Calculations on orthorhombic KNaAg2GeS4 (#22) with r2SCAN+rVV10 yield a magnetic moment of 0.00 μB/formula unit.

With GGA-PBE, we obtain for Fe3Co3S8 (R-3m) (remark: another spin order may be lower) a magnetic moment per formula unit of 3.42 μB.

With r2SCAN meta-GGA, we obtain for tetragonal LiZr3N4 (#139) a magnetic moment of 0.00 μB/formula unit.

Calculations on orthorhombic TiV12Al3 (#47) with r2SCAN meta-GGA yield a magnetic moment of 0.00 μB per formula unit.

With GGA-PBEsol, we obtain for GdPd2Si2 (Fmmm) (remark: another spin order may be lower) a net moment of 7.04 μB/formula unit.

Calculations on monoclinic SrMg5As4 (#10) with r2SCAN+rVV10 yield a total spin moment per formula unit of 0.00 μB.

With r2SCAN meta-GGA, we obtain for trigonal Li2AuGa3 (#156) a magnetic moment of 0.00 μB per formula unit.

Calculations on Pr2CoGa4Si2 (I4/mmm) with r2SCAN meta-GGA (remark: 4f moments left out) yield a total spin moment of 0.00 μB/formula unit.

With LAK, we obtain for cubic NiPt2 (#225) (remark: another spin order may be lower) a total spin moment per formula unit of 2.20 μB.

With r2SCAN meta-GGA, we obtain for trigonal Na4Bi2O5 (#164) a total magnetic moment of 0.00 μB per formula unit.

With HSE06 hybrid DFT, we obtain for monoclinic Cu2GaAlO4 (#13) a magnetic moment per formula unit of 0.00 μB.

With r2SCAN meta-GGA, we obtain for tetragonal Al4SnSb2Se (#121) a total magnetic moment of 0.00 μB per formula unit.

Calculations on KLi2Be3P3 (C2/m) with r2SCAN meta-GGA yield a total spin moment of 0.00 μB per formula unit.

Calculations on BiCu2RuO6 (C2/c) with r2SCAN+U yield a magnetic moment of 1.0 μB/formula unit.

Calculations on BaVS3 (Fdd2) with r2SCAN meta-GGA yield a total magnetic moment per formula unit of 0.00 μB.

Calculations on monoclinic MnHAsO3 (#12) with r2SCAN+U yield a net magnetic moment of 0.00 μB per formula unit.

With PBE+U, we obtain for triclinic copper(II) orthovanadate (#2) a net moment of 0.00 μB/formula unit.

With r2SCAN meta-GGA, we obtain for orthorhombic CaMoO3 a net magnetic moment of 0.00 μB per formula unit.

Calculations on tetragonal Ti4Fe3Pd (#123) with BEEF-vdW yield a total magnetic moment per formula unit of 0.62 μB.

Calculations on hexagonal Mn4AlSnC2 (#187) with GGA-PBEsol (remark: not the ground state) yield a magnetic moment of 7.03 μB per formula unit.

Calculations on Ag2ReCl6 (R-3) with r2SCAN+rVV10 yield a net moment per formula unit of 0.00 μB.

With r2SCAN meta-GGA, we obtain for orthorhombic terbium metaborate (#60) (remark: 4f moments left out) a magnetic moment of 0.00 μB/formula unit.

Calculations on cubic Sr3YbO4 (#221) with r2SCAN meta-GGA yield a net moment of 0.00 μB/formula unit.

Calculations on Zn3TeS2 (Cc) with r2SCAN+rVV10 yield a magnetic moment of 0.00 μB per formula unit.